{"compound": "Ba₅O₁₀Ru₂", "space_group": "#194", "system": "(0001) slab, a half layer of O termination above Ba, from the bulk band edges", "method": "hybrid DFT (HSE06)", "surface ionization potential [eV]": 3.47}
{"compound": "O₈PdS₂", "space_group": "#12", "method": "r2SCAN+rVV10", "Vzz at the S nucleus [×10²¹ V/m²]": -4.98, "EFG asymmetry parameter η at the S site": 0.05, "absolute value of the nuclear quadrupole coupling constant of sulfur [MHz]": 8.36, "position of the highest-frequency peak in the sulfur NQR spectrum [MHz]": 4.18}
{"compound": "Ba₂CeNpO₆", "space_group": "#225", "method": "r2SCAN+U", "position of the highest-frequency peak in the oxygen NQR spectrum [MHz]": 0.384}
{"compound": "CoGa2TeO8", "space_group": "Cmmm", "method": "r2SCAN+U", "heat of formation [eV atom⁻¹]": -1.51}
{"compound": "F₂MgP₂Sr₂Zn", "space_group": "#115", "system": "1 + 1 superlattice", "method": "DFT (r2SCAN)", "lowest photon energy hν with α ≥ 10 μm⁻¹ [eV]": 3.353, "reflectivity R(λ = 589 nm) [%]": 22.45, "refractive index at a wavelength of 589 nm": 2.801, "absorption index k at 589 nm": 0.020, "refractive index at a wavelength of 193 nm": 1.167, "absorption index k at 193 nm": 2.160}
{"compound": "AlBiO₄", "space_group": "#65", "method": "DFT-PBEsol", "theoretical band gap [eV]": 0.00}
{"compound": "HO₂Pu", "space_group": "#11", "method": "DFT (r2SCAN)", "energy above hull (E_hull) [meV atom⁻¹]": 123, "cohesive energy per atom [eV atom⁻¹]": 5.38, "density ρ [g/cm3]": 9.24, "formation energy with SOC [eV atom⁻¹]": -2.543}
{"compound": "AgCu₄", "space_group": "#84", "method": "MACE-MPA-0 (machine-learned potential)", "volume [Å³/atom]": 13.3}
{"compound": "Hf₂N₂Ta", "space_group": "#166", "method": "DFT-PBEsol", "heat of formation [eV atom⁻¹]": -1.26}
{"compound": "AuGaO2", "space_group": "R-3m", "method": "HSE06 + spin-orbit coupling", "thermoelectric power of the undoped crystal at 600 K with density-of-states scattering [μV K⁻¹]": -685, "thermoelectric power of the undoped crystal at 900 K with density-of-states scattering [μV K⁻¹]": -490}
{"compound": "SrB2O4", "space_group": "Cccm", "method": "SevenNet-l3i5 (machine-learned potential)", "remark": "without LO-TO splitting", "highest optical phonon frequency at Γ [cm-1]": 1145}
{"compound": "Rh", "space_group": "#194", "method": "DFT (r2SCAN)", "real part of the relative permittivity at 633 nm": -33, "ε″(633 nm)": 34}
{"compound": "Ce2Sb", "space_group": "I4/mmm", "method": "r2SCAN+rVV10", "⟨ε2^inter⟩ (800–2500 nm)": 28}
{"compound": "Sn₄Sr₅", "space_group": "#12", "method": "DFT (r2SCAN)", "volume [Å³/atom]": 36.0}
{"compound": "Co₂Hf₃Ru", "space_group": "#123", "method": "DFT (r2SCAN)", "unscreened Drude ħω_p [eV]": 3.99, "lowest of the three principal unscreened plasma energies [eV]": 3.42, "position of the lowest plasmon resonance [eV]": 16.67, "solar absorptance at zero transmittance [%]": 50, "daylight transmittance of a 10 nm film [%]": 26, "hyperbolic window width [eV]": 0.00}
{"compound": "amorphous Al₂₅Hf₁₂.₅O₆₂.₅", "system": "In replacing Al", "method": "hybrid DFT (HSE06)", "remark": "this method failed its lab check; a learned potential made the glass; the carrier often lies away from the defect", "σ of ε(+1/0) − E_VBM over sites [eV]": 0.18}
{"compound": "B₂Ir₂RhY", "space_group": "#65", "method": "DFT (r2SCAN)", "remark": "metallic, and in good metals electrons carry most of the heat", "ratio of bulk modulus to shear modulus": 1.98, "P-wave velocity VP [km/s]": 5.78, "shear sound velocity [km/s]": 3.18, "vm [km/s]": 3.54, "Debye temperature θD [K]": 446, "amorphous limit of the lattice thermal conductivity [W m⁻¹ K⁻¹]": 1.2}
{"compound": "Ag₂GeHgSTe₃", "space_group": "#8", "method": "hybrid DFT (HSE06)", "theoretical minimum direct band gap [eV]": 0.75, "theoretical band-gap energy (incl. SOC) [eV]": 0.60, "theoretical minimum direct band gap with spin-orbit coupling [eV]": 0.60}
{"compound": "Ir (001) deposited on ZrO2-terminated BaZrO₃ (001) (cubic perovskite type)", "method": "r2SCAN+rVV10", "interface distance d_int [Å]": 2.15}
{"compound": "Ba₂FN", "space_group": "#160", "method": "DFT (r2SCAN)", "5p-projected electron count per Ba site in the occupied bands": 5.9, "Ba 5p-band center vs. VBM (occupied states) [eV]": -12.33, "2p-projected electron count per N site in the occupied bands": 4.7, "N 2p-band center vs. VBM (occupied states) [eV]": -0.27, "2p-projected electron count per F site in the occupied bands": 5.8, "F 2p-band center vs. VBM (occupied states) [eV]": -5.22}
{"compound": "Cd₂OS", "space_group": "#122", "system": "(001) slab, a half layer of Cd termination above OS", "method": "DFT (r2SCAN)", "surface relaxation Δz of the outer Cd atoms (relative to the slab center, outward positive) [Å]": -0.95}
{"compound": "Ca4Lu2Mn3Al9", "space_group": "C2", "system": "(110) surface", "method": "DFT (r2SCAN)", "γ_surf [J/m^2]": 1.16}
{"compound": "NiRh₈", "space_group": "#139", "system": "(110) slab, 22.5 Å film", "method": "r2SCAN+rVV10", "electronic DOS in a window of about ±0.2 eV centered on the Fermi energy [states/eV per atom]": 1.556}
{"compound": "amorphous 64.9ZrO₂·27HfO₂·8.1Al₂O₃", "method": "r2SCAN+rVV10", "remark": "a learned potential made the glass", "high-frequency relative permittivity (ε∞)": 4.37, "zero-frequency dielectric constant": 20.1}